First-principles data

Calculations on LiTlTiF6 (P312) with r2SCAN+rVV10 yield a unit cell volume of 138.3 Å³, a number of formula units Z of 1 and a volume per atom of 15.37 Å³.
With r2SCAN, we obtain for NiPd (R-3m) a unit cell volume (hexagonal axes, Z = 6) of 155.8 Å³.
Calculations on Ti4GeSi7 (C2) with r2SCAN yield a unit cell volume of 341.0 Å³ and a number of formula units Z of 2.
Calculations on Na3As-type Li3P with PBE yield a unit cell volume of 120.7 Å³ and a number of formula units Z of 2.
With r2SCAN, we obtain for Bi12MnTa3O28 (P1) a unit cell volume of 642.8 Å³ and a number of formula units Z of 1.
Calculations on MgZnTi2O6 (R3) with SevenNet-0 (machine-learned potential) yield a unit cell volume (hexagonal axes) of 318.5 Å³, a number of atoms in the cell of 30 and a volume per atom of 10.62 Å³.
With MACE-MPA-0 (machine-learned potential), we obtain for MnCo3 (R-3m) a unit cell volume (hexagonal axes, Z = 9) of 402.2 Å³ and a volume per atom of 11.17 Å³.
With WC, we obtain for paraelectric LiNbO3 a unit cell volume (hexagonal axes) of 320.9 Å³ and a number of formula units Z of 6.
With rev-vdW-DF2, we obtain for PtGe2Te2I4 (P-3m1) a unit cell volume (Z = 1) of 290.1 Å³ and a volume per atom of 32.23 Å³.
With PBEsol, we obtain for YGeNO2 (I2_12_12_1) a unit cell volume (20 atoms) of 216.5 Å³.
With rVV10, we obtain for ZnAt2 (C2/c) (remark: doubtful: it relaxed to a cell whose proportions differ from the given one's by over 8%) a unit cell volume (12 atoms) of 480.7 Å³.
With PBE, we obtain for Ni4Zn2Ga7 (C2/m) a unit cell volume of 410.0 Å³ and a number of atoms in the cell of 26.
Calculations on LaCu3O6 (Cccm) with r2SCAN yield a unit cell volume of 554.8 Å³ and a number of atoms in the cell of 40.
Calculations on In4AlP2Sb3 (C2) with r2SCAN yield a unit cell volume of 594.8 Å³ and a number of atoms in the cell of 20.
With r2SCAN, we obtain for TiNb2Ru3 (P-3m1) a unit cell volume of 92.01 Å³, a number of formula units Z of 1 and a volume per atom of 15.34 Å³.
Calculations on BeMg3S4 (I-42m) with HSE06 yield a unit cell volume of 324.1 Å³ and a number of formula units Z of 2.
Calculations on RbNdS2 (R-3m) with PBEsol yield a unit cell volume (hexagonal axes) of 336.1 Å³, a number of formula units Z of 3 and a volume per atom of 28.01 Å³.
Calculations on ordered InP0.5As0.5 (P-3m1) with r2SCAN yield a unit cell volume (16 atoms) of 354.9 Å³.
Calculations on Pt3SO3 (R-3c) with PBEsol yield a unit cell volume (hexagonal axes, Z = 6) of 584.6 Å³ and a volume per atom of 13.92 Å³.
Calculations on tetragonal perovskite PbTiO3 with PW91+SOC (remark: doubtful: it relaxed to a cell whose proportions differ from the given one's by over 8%) yield a unit cell volume of 70.04 Å³, a number of formula units Z of 1 and a volume per atom of 14.01 Å³.
With SevenNet-l3i5 (machine-learned potential), we obtain for BeCd5S6 (P3m1) a unit cell volume (Z = 1) of 291.0 Å³ and a volume per atom of 24.25 Å³.
Calculations on YPdSi (P6_3/mmc) with LDA yield a unit cell volume of 110.1 Å³, a number of formula units Z of 2 and a volume per atom of 18.35 Å³.
Calculations on LuIrSi (Pnma) with PBE yield a unit cell volume (Z = 4) of 207.2 Å³ and a volume per atom of 17.27 Å³.
With PBEsol, we obtain for Y3SnGe3 (Cmcm) a unit cell volume of 626.8 Å³, a number of formula units Z of 4 and a volume per atom of 22.39 Å³.
Calculations on BaInGa3 (I-4m2) with TM yield a unit cell volume of 232.6 Å³ and a number of atoms in the cell of 10.
With MACE-MPA-0 (machine-learned potential), we obtain for C4N2H12Br (P2_1/c) a unit cell volume (76 atoms) of 797.3 Å³.
Calculations on SrLa2WO7 (P21/c) with r2SCAN+rVV10 yield a unit cell volume of 640.6 Å³ and a number of atoms in the cell of 44.
Calculations on B2 RuSi with vdW-DF-cx yield a unit cell volume (Z = 1) of 25.07 Å³.
Calculations on ZnCd3S4 (P-43m) with LDA yield a unit cell volume of 180.9 Å³, a number of formula units Z of 1 and a volume per atom of 22.61 Å³.
With PBE, we obtain for PbTi2NbO6 (P4/mmm) a unit cell volume of 119.5 Å³ and a number of formula units Z of 1.
Calculations on PbZnS2 (P3m1) with r2SCAN yield a unit cell volume (Z = 1) of 104.8 Å³.
With PBE, we obtain for InSb (C2/m) a unit cell volume of 110.7 Å³ and a number of atoms in the cell of 4.